DFT results

According to GGA-PBEsol, monoclinic NaAgGe<sub>2</sub>H<sub>6</sub> in Pm has a lowest Γ-point phonon frequency excluding acoustic modes (imaginary reported as negative) of 31.99 cm⁻¹, a direction-averaged optical dielectric constant of 5.241 and a polarization-averaged long-wavelength refractive index of 2.289.

At the r2SCAN+rVV10 level, Cs2Hg2I4Br2·H2O in Pc shows a convex hull distance ΔE<sub>hull</sub> of 0.0 meV/atom, an energy of cohesion of 2.53 eV/atom, a ρ<sub>calc</sub> of 5.23 g/cm3 and a formation energy with SOC of -1.038 eV/atom.

At the r²SCAN level, monoclinic Y<sub>2</sub>IrO<sub>5</sub> in C2/m shows an atomic volume of 13.3 Å^3/atom.

At the PET-OMAD-S (machine-learned potential) level, tetragonal In<sub>2</sub>GaAl<sub>2</sub>Sb<sub>5</sub> in I-4m2 (remark: without LO-TO splitting) shows a highest phonon wavenumber at q = 0 (without LO–TO splitting) of 315 cm⁻¹.

At the r2SCAN+rVV10 level, glassy Zr<sub>30.8</sub>La<sub>3</sub>O<sub>66.2</sub> (remark: a learned potential made the glass; this method failed its lab check; its conductivities tend to be low) shows a diffuson thermal conductivity (Allen-Feldman) at 300 K of 1.02 W m-1 K-1 and a thermal diffusivity α at 300 K of 0.405 mm²/s.

According to HSE, a neutral vacancy on the vanadium sublattice (site 2 of 2) in hexagonal V<sub>2</sub>W in P6<sub>3</sub>/mmc (36-site supercell, μ_V at the V-rich limit) (remark: doubtful: it includes the strain energy of another functional's geometry) has a ΔE<sub>f</sub> of 3.18 eV.

According to r²SCAN, SrPt5Al2 in Immm has a ΔH<sub>f</sub> of -0.92 eV/atom.

At the r2SCAN and r2SCAN+rVV10 level, orthorhombic HgCd<sub>2</sub>Te<sub>3</sub> in Cmc2<sub>1</sub> shows a static ε<sub>r</sub> of 12.9.

At the HSE06 with spin–orbit coupling level, electrons in rhombohedral BaPbF<sub>6</sub> in R-3 shows a Seebeck coefficient at 600 K and a carrier concentration of 1e+18 cm⁻³ of -554 μV/K, a Seebeck coefficient at 600 K and a carrier concentration of 1e+19 cm⁻³ of -357 μV/K, a Seebeck coefficient at 600 K and a carrier concentration of 1e+20 cm⁻³ of -172 μV/K and a Seebeck coefficient at 600 K and a carrier concentration of 1e+21 cm⁻³ of -49 μV/K.

According to SevenNet-0 (machine-learned potential), orthorhombic Ta<sub>2</sub>VMn<sub>2</sub>Co in Cmcm has a polycrystalline shear modulus in the Voigt-Reuss-Hill approximation of 35.01 GPa, an aggregate Young's modulus Y (VRH) of 99.01 GPa, a maximum zone-centre phonon frequency ω<sub>max</sub> of the modelled cell of 278.3 cm⁻¹, a Ta<sub>2</sub>VMn<sub>3</sub>–Ta<sub>2</sub>VCo<sub>3</sub> mixing energy (P63/mmc endmembers as reference) of 14.34 meV/atom, a Hill-averaged Poisson ratio of 0.414 and a polycrystalline P-wave velocity of 4.483 km/s.

At the HSE level, antisite Ba on the Bi sublattice in monoclinic Ba<sub>2</sub>BiSbO<sub>6</sub> shows an E(0/-) - E<sub>VBM</sub> of 0.01 eV and an E<sub>CBM</sub> - E(0/-) of 2.80 eV.

At the r²SCAN level, Pt2CoGa in I4/mmm shows a Pt magnetic moment of 0.15 μB, a Co magnetic moment of 2.04 μB and a Ga magnetic moment of -0.03 μB.

At the r²SCAN level, a C substitutional on O adjacent to a N substitutional on O in α-quartz SiO<sub>2</sub> shows an E(+/0) - E<sub>VBM</sub> of 2.58 eV.

At the r²SCAN level, monoclinic Gd<sub>2</sub>GeO<sub>5</sub> in C2/c shows an rms vibrational amplitude of Gd in the a direction at 298 K of 0.074 Å, a root-mean-square displacement of gadolinium atoms along b at 298 K of 0.080 Å, a 298 K rms displacement ⟨u_c²⟩^(1/2) of gadolinium atoms of 0.071 Å, an rms vibrational amplitude of Ge in the a direction at 298 K of 0.067 Å, a root-mean-square displacement of germanium atoms along b at 298 K of 0.070 Å and a 298 K rms displacement ⟨u_c²⟩^(1/2) of germanium atoms of 0.077 Å.

At the r²SCAN level, Co4PdGa2Al3 in P4/mmm shows an atomic volume of 12.1 Å^3/atom.

At the r2SCAN+D3(BJ) level, a sheet of monoclinic Zr<sub>2</sub>TiS<sub>4</sub>Se<sub>2</sub> in Cm (layer count 2) (remark: doubtful) shows a cleaving energy of 0.38 J m⁻².

According to r²SCAN, orthorhombic BaPtAs<sub>2</sub> in Cmcm has a N(E<sub>F</sub>) including spin-orbit coupling of 0.32 per eV per atom.

At the r2SCAN-L level, NiFe2TiO6 in R3 (remark: doubtful: it includes the strain energy of another functional's geometry) shows a ΔH<sub>f</sub> of -1.77 eV/atom.

According to r²SCAN, monoclinic Tm(SO<sub>4</sub>)(OH) in P2<sub>1</sub>/c (temperature: 600 K) has a frequency ω at which the normalized cumulative κ<sub>L</sub> of 100 nm grains reaches 50% of 49 cm⁻¹ and a frequency ω at which the normalized cumulative κ<sub>L</sub> of 100 nm grains reaches 90% of 209 cm⁻¹.

At the r²SCAN level, Ba3YN3 in R3m shows a ΔH<sub>f</sub> of -0.84 eV/atom.

At the MACE-MPA-0 (machine-learned potential) level, tetragonal Nb<sub>5</sub>Ru in P4/mmm shows a polycrystalline shear modulus in the Voigt-Reuss-Hill approximation of 44.32 GPa, an aggregate Young's modulus Y (VRH) of 124.4 GPa, a C<sub>11</sub> of 320.5 GPa, a C<sub>12</sub> of 172.8 GPa, a C<sub>13</sub> of 145.9 GPa and a C<sub>33</sub> of 356.1 GPa.

According to r²SCAN, monoclinic Pt<sub>9</sub>SnSb<sub>2</sub> in P2/m has a L* of 82, a color coordinate a* of -2, a b* of 2 and a metric chroma C*<sub>ab</sub> of 3.

At the HSE level, a vacancy on the Mg sublattice in orthorhombic Mg<sub>2</sub>Al<sub>4</sub>Si<sub>5</sub>O<sub>18</sub> in Cccm (remark: further charges may be stable) shows an E(-/2-) - E<sub>VBM</sub> of 1.89 eV and an E<sub>CBM</sub> - E(-/2-) of 4.84 eV.

According to r²SCAN, Ba6AlSb2 in P-62m has an average local spin moment of aluminum inside atom-centered spheres of 0.09 μB.

According to r²SCAN, monoclinic Nb<sub>3</sub>VRu in C2/m has a volume-specific absorption cross-section σ<sub>abs</sub>/V of a small sphere in H₂O (400–700 nm) of 10 μm²/μm³ and a volume-specific absorption cross-section σ<sub>abs</sub>/V of a small sphere in H₂O (700–1350 nm) of 3.3 μm²/μm³.

At the SOGGA level, zinc blende ZnSe in F-43m (uniaxial [001] strain of +3%) shows a lowest Γ-point phonon frequency excluding acoustic modes (imaginary reported as negative) of 209.2 cm⁻¹.

According to r2SCAN+rVV10, a (100) slab of monoclinic SiSe<sub>2</sub> in P2<sub>1</sub>/c (terminated by 2 Se, with Si beneath) has a Se surface-atom displacement along the outward normal, referenced to the slab center of -0.02 Å.

At the GGA-PBEsol level, P substituting for Sb (6-fold site) in a sheet of Bi2Sb2S3Se3 (1 in 12) shows a lattice parameter a of 3.958 Å, a lattice constant b of 9.863 Å, a z<sub>max</sub> − z<sub>min</sub> of the atomic positions of 5.927 Å, an average distance from the dopant site to its 6 nearest neighbors of 2.614 Å and a change in the in-plane area per atom of -0.182 %.

At the HSE level, trigonal CsAgGeF<sub>6</sub> in P312 shows a calculated electronic band gap of 5.08 eV.

According to r²SCAN, tetragonal Sr<sub>2</sub>SeO<sub>5</sub> in I4mm (remark: signs depend on the cell's orientation) has a NLO coefficient d31 of 0.62 pm/V and a NLO coefficient d33 of -0.58 pm/V.

At the r²SCAN level, Tm2Ti2O7 in Fd-3m (remark: without LO-TO splitting) shows a highest phonon wavenumber at q = 0 (without LO–TO splitting) of 802 cm⁻¹.

According to GGA-PBEsol, orthorhombic LaCo in Cmcm has a DOS within ~0.4 eV of E<sub>F</sub> of 0.821 states/eV per atom, a DOS spin polarization near E<sub>F</sub> of -4.04 % and a maximum spin magnetic moment on a single atom of 0.680 μB.